V₂TiO₆ (Pnnm, no. 58) by r2SCAN+U -> magnetic moment 0.00 μB/formula unit
TaAs₂ (C2/m, no. 12) by vdW-DF3-opt2 -> net magnetic moment per formula unit 0.00 μB
MoV₂O₇ (P2₁/c, no. 14) by r2SCAN+U+rVV10 -> net magnetic moment 2.0 μB/formula unit
MgNb4N4 (R-3m) by r2SCAN meta-GGA -> magnetic moment per formula unit 0.00 μB
FeRh₄La₂Sb₃ (P-4m2, no. 115) by HSE06 hybrid DFT (remark: another spin order may be lower) -> net moment 2.79 μB per formula unit
In₂HgPbTe₄ (I222, no. 23) by r2SCAN+rVV10 -> magnetic moment 0.00 μB per formula unit
Eu2NiCuAs2 (P-6m2) by PBEsol+SOC (remark: another spin order may be lower) -> total magnetic moment per formula unit 13.34 μB
α-GaGeTe by optB86b-vdW -> net magnetic moment 0.00 μB per formula unit